Q: What does r2SCAN+rVV10 give for Sb2SeS2 [C2/m, No. 12]?
A: The magnetic moment is 0.00 μB per formula unit.

Task: estimate the DFT (r2SCAN) result for TaCoB [P-62m].
Answer: magnetic moment 0.00 μB per formula unit

Q: What does r2SCAN+U give for Cs2CuHgF6 [I4/mmm, No. 139]?
A: The magnetic moment is 1.0 μB per formula unit.

Task: estimate the r2SCAN+rVV10 result for Pd5Te4 [C2, No. 5].
Answer: magnetic moment 0.00 μB per formula unit

Q: What does DFT (r2SCAN) give for AgPuO(PO4) [C2/c, No. 15]?
A: The magnetic moment is 4.0 μB per formula unit.

Q: What does r2SCAN+rVV10 give for Mn3TeS8 [R-3m]?
A: The magnetic moment is 9.0 μB per formula unit.

Q: What does LAK give for TiCu3O4 [P2/m, No. 10] (remark: other calculations of this phase find no net moment)?
A: The magnetic moment is 1.00 μB per formula unit.

Q: What does r2SCANh give for Ca2GeO4 [Pnma]?
A: The magnetic moment is 0.00 μB per formula unit.

Q: What does DFT (r2SCAN) give for EuCuGa3 [I4mm, No. 107]?
A: The magnetic moment is 0.00 μB per formula unit.

Task: estimate the r2SCAN+U result for LiCrSi2O6 [C2/c].
Answer: magnetic moment 0.00 μB per formula unit

Q: What does r2SCAN+rVV10 give for Ga3O3N [R-3m, No. 166]?
A: The magnetic moment is 0.00 μB per formula unit.

Q: What does DFT (r2SCAN) give for Cu5In [P-62m, No. 189]?
A: The magnetic moment is 0.00 μB per formula unit.